First-principles data

The Mössbauer hyperfine parameters of 151Eu in EuAt2·2H2O [C2/c] was studied in r2SCAN meta-GGA, where its isomer shift against EuF3 (Eu) equals -15.3 mm/s, its quadrupole coupling (Eu) equals 16.27 mm/s, its field gradient Vzz (Eu) equals 12.9 ×10²¹ V/m² and its field gradient's asymmetry (Eu) equals 0.62. The 151Eu Mössbauer spectrum of EuTl2 [P63/mmc] was studied in r2SCAN meta-GGA, where its isomer shift against EuF3 (Eu) equals -11.3 mm/s and its quadrupole coupling (Eu) equals -0.18 mm/s.